[r2SCAN meta-GGA] Sc4SnS2 [Cmcm]: conventional cell volume = 574.6 Å³, number of formula units Z = 4
[r2SCAN meta-GGA] Cl1 Co1 O6 Rb1 [P312, no. 149]: unit cell volume = 120.1 Å³, number of atoms in the cell = 9
[r2SCAN meta-GGA] Ac1 As2 O8 Rh1 [C2/m, no. 12]: volume of the unit cell = 330.5 Å³, number of formula units Z = 2, volume per atom = 13.77 Å³
[PET-MAD-S 1.6 (machine-learned potential)] TaSi3C2Ge2 [P3m1]: unit cell volume = 114.8 Å³, number of atoms in the cell = 8
[r2SCAN meta-GGA] Co1 Ni6 Pt5 [Immm, no. 71]: cell volume (Z = 2) = 306.2 Å³
[r2SCANh] CsAuS2 [C2/c]: unit-cell volume = 532.2 Å³, number of formula units Z = 4
[DFT (PBEsol)] Cu1 Ni1 Sc1 [Imma, no. 74]: cell volume V = 165.2 Å³, number of atoms in the cell = 12
[r2SCAN meta-GGA] Mo1 N3 W2 [P-6m2, no. 187]: conventional cell volume (6 atoms) = 61.08 Å³
[DFT (PBEsol)] Mg4 Se3 Te1 [R3m, no. 160]: volume of the conventional unit cell (hexagonal axes) = 668.0 Å³, number of formula units Z = 3
[r2SCAN meta-GGA] Cu4 Mg1 Nb2 Te8 [P-4m2, no. 115]: unit cell volume (Z = 1) = 458.2 Å³, volume per atom = 30.55 Å³
[HSE06 hybrid DFT] Be1 Cu2 Si1 Te4 [Pmn2₁, no. 31]: volume of the conventional unit cell = 403.4 Å³, number of formula units Z = 2
[GFN1-xTB (tight binding)] Al4 As1 P2 Sb1 [Pmm2, no. 25]: unit cell volume = 177.5 Å³, number of formula units Z = 1
[DFT (PBE)] Al6 Ni2 Ti3 W1 [P2/m, no. 10]: volume of the unit cell = 177.3 Å³, number of formula units Z = 1
[revTPSS] CdSc₂S₄ thiospinel: unit-cell volume (56 atoms) = 1254 Å³, volume per atom = 22.39 Å³
[r2SCAN+U+rVV10] Cl6 Co1 Rb2 [Fm-3m, no. 225]: volume of the conventional unit cell = 902.9 Å³, number of formula units Z = 4
[r2SCAN meta-GGA] As1 Mg1 Ni1 [P4/nmm, no. 129]: unit cell volume = 92.40 Å³, number of formula units Z = 2